Simulation summary

According to r²SCAN+rVV10, GeLaRu (space group P4/nmm) has a magnetic moment of 0.00 μB/formula unit.

According to r²SCAN+U, ClCu2O8Pb2RuSr2 (space group P4/mmm) has a magnetic moment of 0.00 μB/formula unit.

According to r2SCAN, BIr3Mg (space group Pm-3m) has a magnetic moment of 0.00 μB/formula unit.

At the HSE06 level, K2O (space group I41/amd) shows a magnetic moment of 0.00 μB/formula unit.

According to r²SCAN+rVV10, Ba2AcAu3Si3 (space group P-6m2) has a magnetic moment of 0.00 μB/formula unit.

At the r2SCAN level, Al2B2Fe5Si (space group Pm) shows a magnetic moment of 0.43 μB/formula unit.

According to PBEsol, rhombohedral F3Ni (space group R-3c) has a magnetic moment of 1.0 μB/formula unit.

At the r²SCAN+rVV10 level, Li8Ge2TeSe7 (space group Pmn21) shows a magnetic moment of 0.00 μB/formula unit.

According to PBEsol, CaH3Rh (space group Pm-3m) has a magnetic moment of 0.00 μB/formula unit.

At the r²SCAN+D4 level, Ta4Nb3 (space group R-3m) shows a magnetic moment of 0.00 μB/formula unit.

At the r2SCAN level, S4V (space group Cccm) shows a magnetic moment of 0.00 μB/formula unit.

According to r2SCAN, Ca2O7V2 (space group P21/c) has a magnetic moment of 0.00 μB/formula unit.

At the r2SCAN level, K2NbO6Ru (space group Fm-3m) shows a magnetic moment of 0.00 μB/formula unit.

According to r²SCAN+rVV10, WMoO4 (space group P-1) has a magnetic moment of 0.00 μB/formula unit.

At the r2SCAN level, Magnéli phase V5O9 (space group P-1) shows a magnetic moment of 7.0 μB/formula unit.

At the HSE06 level, cubic double perovskite LuO6Pb2Ta shows a magnetic moment of 0.00 μB/formula unit.